Formula & Space group & Functional & Result \\
\hline
Ce$_{2}$ZrO$_{6}$ & P$\bar{3}$m1, No. 164 & MACE-MPA-0+D3(BJ) (machine-learned potential) & unit cell volume 113.6 Å³; number of atoms in the cell 9 \\
CClN & Pmmn, No. 59 & PBEsol+D3(BJ) & unit cell volume (6 atoms) 114.4 Å³; volume per atom 19.07 Å³ \\
K$_{2}$MgCl$_{2}$I$_{2}$ & I4/mmm, No. 139 & PBE0-1/3 & volume of the unit cell 452.4 Å³; number of formula units Z 2 \\
TaPd$_{5}$Zn$_{4}$ & P4/mmm, No. 123 & r2SCAN-L & volume of the unit cell 146.7 Å³; number of formula units Z 1 \\
AuAg & P$\bar{6}$m2, No. 187 & mBEEF & volume of the conventional unit cell (Z = 1) 42.94 Å³ \\
Co$_{3}$Pt & P$\bar{6}$m2, No. 187 & EAM (force field) & unit cell volume 47.90 Å³; number of atoms in the cell 4 \\
Ti$_{6}$SnPb & Amm2, No. 38 & r²SCAN & cell volume V (Z = 2) 289.4 Å³; volume per atom 18.09 Å³ \\
BaMg$_{2}$IrZn & P4/mmm, No. 123 & r²SCAN & conventional cell volume 127.3 Å³; number of atoms in the cell 5 \\